## parsonsite (O10P2Pb2U)
r2SCAN results
effective hole mass along a direction 5 degrees from the crystallographic b axis: 1.2 m₀
hole mass 13° off the bc-plane normal: 11 m₀
out-of-plane hole effective mass (⊥ ab): 41 m₀

## O4PtZn2 (space group P4322)
r2SCAN results
valence-band hole effective mass within the ab plane: 4.3 m₀
m_h* (∥ c): 10 m₀

## C16H20Br6N6O2Re (space group P-1)
r2SCAN+rVV10 results
m_h at 16° to [100]: 28 m₀
effective hole mass at 22 degrees from the direction perpendicular to the a–c plane: 36 m₀

## AcO3Tl (space group P21/m)
r2SCAN results
m*_h,b: 1.8 m₀
effective hole mass along a direction tilted 2° from the normal to the a–b plane: 2.4 m₀
m_h at 2° to [100]: 16 m₀

## BaCuO7Te2 (space group Ama2)
r2SCAN results
m_h* (∥ c): 2.3 m₀
hole effective mass along the a axis: 23 m₀

## AgCl6KMo (space group P-31c)
r2SCAN+U+rVV10 results
valence-band hole effective mass within the ab plane: 3.8 m₀
m_h* (∥ c): 11 m₀

## NbO6PuRb (space group C2)
r2SCAN results
hole effective mass along the a axis: 5.5 m₀
m*_h,b: 9.6 m₀

## LiNbO6Te (space group R3)
r2SCAN results
valence-band hole effective mass within the ab plane: 4.8 m₀
m_h* (∥ c): 3.0 m₀

## CsIrK2O4 (space group I4/mmm)
r2SCAN results
valence-band hole effective mass within the ab plane: 9.7 m₀
m_h* (∥ c): 46 m₀

## BaBiInO6Sr (space group P42/nnm)
r2SCAN results
valence-band hole effective mass within the ab plane: 1.6 m₀
m_h* (∥ c): 3.9 m₀

## Br2Cu3O6Se2 (space group C2/m)
r2SCAN+rVV10 results
hole effective mass along a direction 9° from [101]: 1.5 m₀
m*_h,b: 6.3 m₀
hole effective mass along a direction 16° from [10−1]: 13 m₀

## Br3CsV (space group P63/mmc)
r2SCAN+U+rVV10 results
valence-band hole effective mass within the ab plane: 11 m₀
m_h* (∥ c): 5.2 m₀

## KMo2O8Sb (space group P-1)
r2SCAN results
hole effective mass along a direction 5° from [101]: 0.50 m₀
m_h at 22° to [100]: 4.8 m₀
effective hole mass at 3 degrees from the direction perpendicular to the a–c plane: 24 m₀

## NiO6RhSr2 (space group I4/m)
r2SCAN+U results
valence-band hole effective mass within the ab plane: 4.5 m₀
m_h* (∥ c): 3.3 m₀

## Cl4K2Zn (space group Pnma)
r2SCAN+rVV10 results
m*_h,b: 0.58 m₀
hole effective mass along the a axis: 8.2 m₀
m_h* (∥ c): 11 m₀

## Br3ClI3Nb3Se (space group P3m1)
r2SCAN+rVV10 results
valence-band hole effective mass within the ab plane: 7.6 m₀
m_h* (∥ c): 8.1 m₀

## MoO5P (space group Pnma)
r2SCAN+U results
m*_h,b: 3.2 m₀
m_h* (∥ c): 11 m₀
hole effective mass along the a axis: 16 m₀

## BaCaTe2 (space group C2/m)
r2SCAN+rVV10 results
effective hole mass along a direction tilted 11° from the normal to the a–b plane: 0.46 m₀
m*_h,b: 0.76 m₀
m_h at 11° to [100]: 0.77 m₀

## Br6Mo (space group R-3)
r2SCAN+rVV10 results
valence-band hole effective mass within the ab plane: 2.2 m₀
m_h* (∥ c): 0.22 m₀

## CaSr4Te5 (space group I4/mmm)
r2SCAN+rVV10 results
valence-band hole effective mass within the ab plane: 0.64 m₀
m_h* (∥ c): 0.74 m₀

## laurionite-type HIOPb
r2SCAN results
m*_h,b: 0.60 m₀
hole effective mass along the a axis: 2.5 m₀
m_h* (∥ c): 5.5 m₀

## Cl10PbSr4 (space group I4/m)
r2SCAN+rVV10 results
valence-band hole effective mass within the ab plane: 8.2 m₀
m_h* (∥ c): 1.3 m₀

## C8H11N5O4 (space group P-1)
r2SCAN+rVV10 results
effective hole mass along a direction 5 degrees from the crystallographic b axis: 15 m₀

## As4H10MnO16 (space group P-1)
r2SCAN+U+rVV10 results
hole effective mass along a direction 10° from [1−1−1]: 28 m₀

## Bi5LaO9 (space group Cm)
r2SCAN results
m*_h,b: 1.2 m₀

## Na5O6Tc (space group C2/m)
r2SCAN results
m_h* (∥ c): 12 m₀
m_h* normal to the bc plane: 20 m₀
m*_h,b: 24 m₀

## Br2Ca2MgO2 (space group I4/mmm)
r2SCAN+rVV10 results
valence-band hole effective mass within the ab plane: 1.1 m₀

## BiHInRb (space group R3m)
r2SCAN+rVV10 results
valence-band hole effective mass within the ab plane: 0.29 m₀

## Cl9Nd7S6 (space group P2/c)
r2SCAN+rVV10 results
m_h* (∥ c): 0.43 m₀

## BeBr4Na2 (space group Pnma)
r2SCAN+rVV10 results
hole effective mass along the a axis: 2.6 m₀
m*_h,b: 3.3 m₀
m_h* (∥ c): 7.8 m₀

## HfGe2O6 (space group C2/c)
r2SCAN results
m_h* (∥ c): 1.9 m₀
m*_h,b: 3.3 m₀

## Br5MgMnRb (space group C2/c)
r2SCAN+U+rVV10 results
hole effective mass along a direction 12° from [101]: 4.2 m₀
hole effective mass along a direction 8° from [10−1]: 9.9 m₀